Ba3Ta4O12 (P-6m2, No. 187); r2SCAN; mean atomic volume: 15.2 A^3/atom
Hf2PbC (P63/mmc, No. 194), -0.75% biaxial strain in the (0001) plane; N12; DOS within ~0.2 eV of EF: 0.402 states/eV per atom; E(ε) − E(0): 1.864 meV atom⁻¹; direction-averaged in-plane stress σip (positive for tension): -2.072 GPa
Li2VF5·H2O (P-1, No. 2); r²SCAN+U; energy above the ground-state hull: 25 meV atom⁻¹; ρ: 2.70 g cm⁻³
ScZr2Pt (Immm); r2SCAN; formation enthalpy: -0.61 eV/atom
potassium electro-sodalite (K4Al3Si3O12); r2SCAN; dNN(Si–O): 1.62 Å; dNN(Al–O): 1.74 Å; dNN(K–O): 2.75 Å
MgMoN2 (P63/mmc), +4.5% shear strain between [11-20] and [0001]; DD-RSH-CAM; calculated band gap Eg: 1.23 eV
AuSiP (R3m, No. 160); r2SCAN (remark: signs depend on the cell's orientation); second-order NLO tensor element d33: -47.9 pm/V; second-order NLO tensor element d31: -1.46 pm/V; second-order NLO tensor element d22: 1.00 pm/V
Cd4Te3Se (P-43m, No. 215), Se vacancy (V(Se)); r²SCAN+rVV10 with HSE06 band edges (remark: further charges may be stable); trap level Et − Ev (+2/0): 0.88 eV; trap depth Ec − Et (+2/0): 0.56 eV
TiIr2 (Immm), (013) surface; r2SCAN; surface energy: 1.31 J m⁻²
MgNi4O8 (R-3m, No. 166), at 300 K; r²SCAN+U; lattice thermal conductivity (κl) along [100]: 44 W/m·K; κ_lat (b axis): 44 W/m·K; κL along c: 9.7 W/m·K
tetradymite-type Bi2Te2Se, Mn on the Bi site (Mn(Bi)); r²SCAN+rVV10 with HSE06 band edges; trap level Et − Ev (+1/0): 0.05 eV; donor ionization energy (+1/0): 0.66 eV; acceptor ionization energy (0/-1): 0.11 eV; trap depth Ec − Et (0/-1): 0.59 eV
CaTiF6 (R-3, No. 148); r2SCAN; magnitude of CQ(Ti): 0.592 MHz; highest zero-field quadrupole resonance frequency of the Ti nuclei: 0.127 MHz; principal component of the electric field gradient at the fluorine site: 5.92 ×10²¹ V/m²; EFG asymmetry parameter η at the F site: 0.06
Ba3PaPu2O9 (C2/m, No. 12); r²SCAN+U; energy above the ground-state hull: 37 meV atom⁻¹; ρ: 8.13 g cm⁻³
Sb on AlN(10-10); r2SCAN; interfacial energy γ: 1.86 J m⁻²
C8H8Br4 (P21/c, No. 14); r²SCAN+rVV10 shifted to the HSE06 gap; energy at which direct absorption first reaches 1 per micrometre: 4.57 eV; calculated absorption edge offset above Eg: 0.16 eV; energy at which direct absorption first reaches 10 per micrometre: 5.09 eV; direct-transition absorption coefficient α(589 nm): 0.00 per μm; limiting efficiency of a 0.5-micrometre-thick solar cell based on the direct absorption spectrum: 0.0 %
ZrSn2O6 (P42/mnm); r²SCAN+rVV10; calculated Eg^dir: 3.24 eV
Sr2Au2InAg (P1, No. 1); PBEsol; ρ: 8.785 g cm⁻³; mean nearest-neighbour distance: 2.924 Å; average bond length from Ag to its 10 closest atoms: 3.212 Å; average bond length from In to its 10 closest atoms: 3.203 Å
Sn4GeTe5 (I4, No. 79); r²SCAN+SOC (remark: The undoped crystal's own electrons and holes change the coefficient by 10 μV/K or more up to 10¹⁹ per cm³ at 600 K and up to 10²⁰ at 900 K, and the second set's often at heavier doping and lower temperature too. Those values hang on the gap, and on giving electrons and holes the same relaxation time. r2SCAN usually makes a gap too narrow. HSE06 gives these bands a gap of 0.35 eV); electrical conductivity per relaxation time σ/τ of the undoped material at 300 K: 0.029 ×10¹⁸ per Ω m s; electrical conductivity per relaxation time σ/τ of the undoped material at 600 K: 0.94 ×10¹⁸ per Ω m s; electrical conductivity per relaxation time σ/τ of the undoped material at 900 K: 4.4 ×10¹⁸ per Ω m s
Ba3Pt2ZrO9 (P63/mmc); HSE06; calculated band gap Eg: 3.69 eV
In3Al13S21 (Cm); r2SCAN; average Bader volume of In: 33.4 Å^3; average Bader volume of Al: 5.2 Å^3; average Bader volume of S: 33.0 Å^3
La3Cu2Ag (P4/mmm, No. 123); r2SCAN; real relative permittivity (n² − k²) at 633 nm: -3.0; dielectric loss factor ε″ at 633 nm wavelength: 13
HfTiSi (Ima2, No. 46); PBEsol; calculated band gap Eg: 0.00 eV
Y8RuSi7O28 (Cm, No. 8); r²SCAN0; magnetization M: 0.05 μ_B/atom
Rb2Al2Si3O10 (Fdd2, No. 43); r2SCAN (remark: without LO-TO splitting); maximum zone-center phonon frequency (no LO-TO splitting): 1106 cm^-1